Computed values

crystal  space group  theory  remark  result
Sm3TiSb5  P63/mcm  DFT-PBEsol  4f moments left out  magnetic moment 0.00 μB/formula unit
Cu₂ZnSiTe₂Se₂  C2  r2SCAN+rVV10  -  net moment 0.00 μB/formula unit
Sr3Fe9O16  Cm  DFT-r2SCAN  -  net magnetic moment 14.0 μB per formula unit
CoNi₃Si₄  P2₁/m  DFT-r2SCAN  -  magnetic moment 0.00 μB/formula unit
TiW2Cr2Co5Ge5  Imm2  DFT-r2SCAN  -  magnetic moment per formula unit 0.00 μB
RhIr₂Te₅Se  Cm  DFT-r2SCAN  -  magnetic moment per formula unit 0.00 μB
TiNb₂WSe₂  C2/m  DFT-r2SCAN  -  net moment per formula unit 0.00 μB
Cd₂SiO₄  I-42m  DFT-HSE06  -  total spin moment 0.00 μB per formula unit
Hf₃Ta₄C₆Cl₂  P-3m1  r2SCAN+rVV10  -  net moment per formula unit 0.00 μB
Gd₂S₂Te  P-3m1  DFT-r2SCAN  other calculations of this phase find no net moment  total spin moment per formula unit 14.00 μB
RbBiMnCl₆  P-31c  r2SCAN+U+rVV10  -  total magnetic moment 5.00 μB per formula unit
Pd7AuAs2  I4/mmm  DFT-r2SCAN  -  magnetic moment 0.00 μB per formula unit